Q: What does DD-RSH-CAM give for Li on the Mg site in MgCd7Te8 (F-43m, no. 216) (remark: further charges may be stable)?
A: The (+/-) level relative to the valence band maximum is 0.16 eV and the (+/-) level's depth below the conduction band minimum is 2.04 eV.

Task: estimate the hybrid DFT (HSE06) result for interstitial Hf in HfZrO4 (P-1) (remark: further charges may be stable).
Answer: (4+/3+) level relative to the valence band maximum 3.07 eV, (4+/3+) level's depth below the conduction band minimum 2.36 eV, (3+/2+) level relative to the valence band maximum 3.70 eV, (3+/2+) level's depth below the conduction band minimum 1.73 eV, (2+/+) level relative to the valence band maximum 4.04 eV and (2+/+) level's depth below the conduction band minimum 1.39 eV

Task: estimate the hybrid DFT (HSE06) result for interstitial Zn in spinel ZnGa2O4 (Fd-3m) (remark: further charges may be stable).
Answer: (2+/+) level relative to the valence band maximum 4.27 eV, (2+/+) level's depth below the conduction band minimum 0.13 eV, (+/0) level relative to the valence band maximum 4.37 eV and (+/0) level's depth below the conduction band minimum 0.03 eV

Q: What does r2SCAN with HSE06 band edges give for S on Ga's site in defect chalcopyrite ZnGa2S4 (I-4) (site 2c at 0 0.5 0.25) (remark: further charges may be stable)?
A: The (3+/2+) level relative to the valence band maximum is 0.04 eV, the (3+/2+) level's depth below the conduction band minimum is 3.50 eV, the (2+/+) level relative to the valence band maximum is 0.17 eV, the (2+/+) level's depth below the conduction band minimum is 3.37 eV, the (0/-) level relative to the valence band maximum is 1.82 eV and the (0/-) level's depth below the conduction band minimum is 1.72 eV.